DFT results

DFT-r2SCAN gives LaMg2GeSi (space group I4mm, no. 107) a convex hull distance ΔE_hull of 30 meV atom⁻¹, a cohesive energy of the solid of 3.74 eV/atom, a N(EF) of 0.44 per eV per atom, a γ_bare of 5.20 mJ/(mol K²) and a volumetric mass density of 4.35 g/cm³.
DFT-r2SCAN gives Sr2Ga3Al4Si (space group P-4m2, no. 115) a convex hull distance ΔE_hull of 57 meV atom⁻¹, a cohesive energy of the solid of 3.47 eV/atom, a N(EF) of 0.20 per eV per atom, a γ_bare of 4.8 mJ/(mol K²) and a volumetric mass density of 4.09 g/cm³.
DFT-r2SCAN predicts that Pd5Au4Bi (space group P4/mmm, no. 123) has a convex hull distance ΔE_hull of 50 meV atom⁻¹, a cohesive energy of the solid of 3.76 eV/atom, a N(EF) of 0.30 per eV per atom, a γ_bare of 7.1 mJ/(mol K²), a volumetric mass density of 14.82 g/cm³ and a ΔHf (incl. SOC) of -0.095 eV/atom.
DFT-r2SCAN predicts that Ca4PdIn3 (space group P4/mmm, no. 123) has a convex hull distance ΔE_hull of 46 meV atom⁻¹, a cohesive energy of the solid of 3.03 eV/atom, a N(EF) of 0.49 per eV per atom, a γ_bare of 9.28 mJ/(mol K²) and a volumetric mass density of 4.80 g/cm³.
r2SCAN+rVV10 predicts that LaCe3Se4 (space group Cmmm) has a convex hull distance ΔE_hull of 1 meV atom⁻¹, a cohesive energy of the solid of 5.68 eV/atom, a N(EF) of 0.85 per eV per atom, a γ_bare of 16.08 mJ/(mol K²) and a volumetric mass density of 6.63 g/cm³.
DFT-r2SCAN gives ScPtCuZn (space group F-43m, no. 216) a convex hull distance ΔE_hull of 101 meV atom⁻¹, a cohesive energy of the solid of 4.43 eV/atom, a N(EF) of 0.46 per eV per atom, a γ_bare of 4.36 mJ/(mol K²), a volumetric mass density of 10.03 g/cm³ and a ΔHf (incl. SOC) of -0.646 eV/atom.
DFT-r2SCAN gives ZrTa2C2 (space group Immm, no. 71) a convex hull distance ΔE_hull of 50 meV atom⁻¹, a cohesive energy of the solid of 8.14 eV/atom, a N(EF) of 0.29 per eV per atom, a γ_bare of 3.45 mJ/(mol K²), a volumetric mass density of 11.36 g/cm³ and a ΔHf (incl. SOC) of -0.772 eV/atom.
DFT-r2SCAN gives Mg9ZnIn2 (space group P4/mmm) a convex hull distance ΔE_hull of 24 meV atom⁻¹, a cohesive energy of the solid of 1.88 eV/atom, a N(EF) of 0.39 per eV per atom, a γ_bare of 11.0 mJ/(mol K²) and a volumetric mass density of 3.33 g/cm³.